First-principles data

r2SCAN+rVV10 predicts that LiZnP(110) covered by CaSe(100) has a separation work of 0.393 J m-2, a shortest distance across the interface of 2.63 angstrom and an interface dipole of -0.261 eV.

r2SCAN+rVV10 predicts that R-3c GaF3(10-14) on Fd-3m Ge(110) has a separation work of 1.02 J m-2, a shortest distance across the interface of 1.95 angstrom and an interface dipole of 2.63 eV.

r2SCAN+rVV10 gives Cmcm Ca3VN3(100) on P-31m SrSb2O6(10-12) a separation work of 2.58 J m-2, a shortest distance across the interface of 1.83 angstrom and an interface dipole of -1.55 eV.

r2SCAN+rVV10 predicts that P63/mmc Os(10-10) on P42/mnm RuO2(101) has a separation work of 3.53 J m-2, a shortest distance across the interface of 1.91 angstrom and a contact potential Vc of -0.20 eV.

r2SCAN+rVV10 predicts that the fluorite-type BaF₂(110)/Ag(111) interface (remark: this method failed a lab check: a work of adhesion's change between two substrates) has an ideal work of separation (W_sep) of 0.36 J m-2, a Wad (capped at 2γ_metal) of 0.36 J m-2 and a wetting angle of 135 °.

r2SCAN+rVV10 gives Nb₅Se₄(100) covered by Ti₃InN(110) a separation work of 2.18 J m-2, a shortest distance across the interface of 2.55 angstrom and a contact potential Vc of -0.57 eV.

r2SCAN+rVV10 gives Fm-3m Pt(110) on Pm-3m LaSn3(110) a separation work of 3.82 J m-2, a shortest distance across the interface of 2.63 angstrom and a contact potential Vc of 1.33 eV.

r2SCAN+rVV10 predicts that CaWO₄(101) covered by Ca₂Sn(101) has a separation work of 1.28 J m-2, a shortest distance across the interface of 2.25 angstrom and an interface dipole of 1.24 eV.